Simulation summary

| crystal | space group | case | functional | ratio of coherences' conductivity κC to total lattice thermal conductivity at room temperature (Boltzmann equation, machine-learned force field) [%] | Γ_4ph/Γ_total of heat-carrying modes (300 K, BTE, ML potential) [%] | phonon mean free path at which the normalized cumulative κL reaches 0.5 (BTE with an MLFF, T = 300 K) [nm] | a-axis lattice thermal conductivity at room temperature (BTE, machine-learned potential) [W/m-K] | lattice thermal conductivity along the b axis at room temperature from the Boltzmann transport equation with a machine-learning potential [W/m-K] | κL,c(300 K) from MLIP + phonon BTE [W/m-K] |
|---|---|---|---|---|---|---|---|---|---|
| Cs₃InSb₂ | Immm | temperature: 300 | Boltzmann equation in PET-MAD, on a structure that the potential relaxed and DFT didn't | 25.00 | 12.0 | 9.5 | 0.25 | 0.23 | 0.30 |